{"formula": "PbSnS₂", "sg": "Cm", "xc": "r2SCAN+rVV10", "net magnetic moment [μB per formula unit]": 0.00}
{"formula": "La₂Rh₄CoBi₃", "sg": "P4̄m2", "xc": "r²SCAN", "remark": "another spin order may be lower", "total magnetic moment [μB per formula unit]": 2.48}
{"formula": "TiWCu", "sg": "P4/nmm", "xc": "r²SCAN", "total magnetic moment [μB/formula unit]": 0.00}
{"formula": "Ca₂MnZnO₂SeS", "sg": "P3m1", "xc": "GGA-PBEsol", "remark": "doubtful: a reported test of magnetic order or of stability may not show what is said of it; another spin order may be lower", "magnetic moment [μB per formula unit]": 5.00}
{"formula": "Ag₂GeF₇", "sg": "C2/c", "xc": "r²SCAN", "total magnetic moment per formula unit [μB]": 0.00}
{"formula": "ZrFe₄Ge₂", "sg": "P4₂/mnm", "xc": "rMS-RPBEl", "remark": "another spin order may be lower", "total magnetic moment [μB per formula unit]": 4.34}
{"formula": "Hg₃Te₂Br₂", "sg": "I2₁3", "xc": "r2SCAN+rVV10", "magnetic moment [μB/formula unit]": 0.00}
{"formula": "Si₄O₅(PO₄)₂", "sg": "P1̄", "xc": "r²SCAN", "total magnetic moment [μB per formula unit]": 0.00}
{"formula": "LuYCu₂Te₄", "sg": "P2/m", "xc": "r2SCAN+rVV10", "magnetic moment per formula unit [μB]": 0.00}
{"formula": "FeB", "sg": "Cmcm", "xc": "GGA-PBE", "total spin moment [μB per formula unit]": 1.45}
{"formula": "LiMg₆GaO₈", "sg": "P4/mmm", "xc": "HSE", "net moment per formula unit [μB]": 0.00}
{"formula": "Pd₃Cu₂", "sg": "P4/mmm", "xc": "r²SCAN", "remark": "the magnetic order is undecided", "net magnetic moment [μB/formula unit]": 0.1}